Simulation summary

According to PET-MAD, the (131) surface of TiFeB3 (Cmcm) has an adsorption energy of intact H2O from a machine-learned potential, with geometries optimized by the same potential of -1.03 eV.